| Formula | Symmetry | Theory | Computed direct gap E<sub>g</sub>^dir [eV] | ρ [g/cm³] |
|---|---|---|---|---|
| trigonal cobalt hafnium sulfide (CoHfS<sub>3</sub>) | No. 164 | HSE06+D3 | 1.43 | 5.43 |